First-principles data

## magnesium zinc oxide MgZn₃O₄ in Cm, #8, O vacancy defect, at (0.31, 0, 0.3), Wyckoff 2a
HSE results
remark: further charges may be stable
(+2/0) thermodynamic transition level above the valence band edge: 1.74 eV
(+2/0) thermodynamic transition level below the conduction band edge: 1.34 eV

## NdGa3(BO3)4 in R32, Nd vacancy
DD-RSH-CAM results
remark: further charges may be stable; 4f levels left out
(+1/−3) thermodynamic transition level above the valence band edge: 2.97 eV
(+1/−3) thermodynamic transition level below the conduction band edge: 5.56 eV

## N2 O3 Zr3 in Cmcm, #63, H at an interstitial site
DD-RSH-CAM results
remark: further charges may be stable
(+1/−1) thermodynamic transition level above the valence band edge: 3.41 eV
(+1/−1) thermodynamic transition level below the conduction band edge: 1.41 eV

## magnesium cadmium zinc selenide Mg₂CdZnSe₄ in I4̄2m, #121, Li-for-Zn substitution
r2SCAN+rVV10 with HSE06 band edges results
(0/−1) thermodynamic transition level above the valence band edge: 0.61 eV
(0/−1) thermodynamic transition level below the conduction band edge: 2.10 eV

## thallium vanadium selenide Tl₃VSe₄ in I4̄3m, #217, Br-for-Se substitution
HSE results
remark: further charges may be stable
(+1/0) thermodynamic transition level above the valence band edge: 1.15 eV
(+1/0) thermodynamic transition level below the conduction band edge: 1.15 eV

## P2 S6 Zr1 in P4₂/m, #84, S vacancy defect, 4j site at (0.18, 0.84, 0)
r2SCAN with HSE06 band edges results
remark: From another starting structure this defect rearranged the whole cell, so a lower form exists, its energies are upper limits, and its levels may be wrong
(+1/0) thermodynamic transition level above the valence band edge: 0.40 eV
(+1/0) thermodynamic transition level below the conduction band edge: 2.10 eV

## takedaite (calcium orthoborate), Cl-for-O substitution
DD-RSH-CAM results
(+1/−1) thermodynamic transition level above the valence band edge: 6.17 eV
(+1/−1) thermodynamic transition level below the conduction band edge: 2.62 eV

## calcium vanadium nitride Ca₃VN₃ in Cmcm, #63, vanadium vacancy defect
r2SCAN with HSE06 band edges results
(+3/+2) thermodynamic transition level above the valence band edge: 0.41 eV
(+3/+2) thermodynamic transition level below the conduction band edge: 1.47 eV

## Cu2 Mg1 S2 Se2 Si1 in Fmm2, #42, Cu vacancy defect
r2SCAN with HSE06 band edges results
(0/−1) thermodynamic transition level above the valence band edge: 0.14 eV
(0/−1) thermodynamic transition level below the conduction band edge: 2.27 eV

## ZnSnSb₂ (zinc tin antimonide) in I4̄2d, #122, H at an interstitial site
r2SCAN+rVV10 with HSE06 band edges results
(+1/−1) thermodynamic transition level above the valence band edge: 0.34 eV
(+1/−1) thermodynamic transition level below the conduction band edge: 0.23 eV

## cotunnite hafnium oxide, Nb-for-Hf substitution
r2SCAN with HSE06 band edges results
remark: further charges may be stable
(0/−1) thermodynamic transition level above the valence band edge: 4.08 eV

## MgAl2Se4 in R-3m, Be on Al's site
r2SCAN+rVV10 with HSE06 band edges results
remark: further charges may be stable
(0/−1) thermodynamic transition level above the valence band edge: 0.61 eV
(0/−1) thermodynamic transition level below the conduction band edge: 1.47 eV

## yttrium bismuth oxide YBiO₄ in P2/c, #13, Cr-for-Bi substitution
r2SCAN with HSE06 band edges results
remark: further charges may be stable
(+1/0) thermodynamic transition level above the valence band edge: 2.10 eV
(+1/0) thermodynamic transition level below the conduction band edge: 0.06 eV

## Cd4TeSe3 in P-43m, F on Te's site
HSE results
remark: further charges may be stable
(+1/0) thermodynamic transition level above the valence band edge: 1.41 eV
(+1/0) thermodynamic transition level below the conduction band edge: 0.01 eV

## Ga2 P1 Sb1 in I4̄2d, #122, O-for-P substitution
HSE results
(+1/−1) thermodynamic transition level above the valence band edge: 0.76 eV
(+1/−1) thermodynamic transition level below the conduction band edge: 0.84 eV

## magnesium zinc selenide MgZn₃Se₄ in P4̄3m, #215, Se vacancy defect
r2SCAN with HSE06 band edges results
(+2/0) thermodynamic transition level above the valence band edge: 1.52 eV
(+2/0) thermodynamic transition level below the conduction band edge: 1.11 eV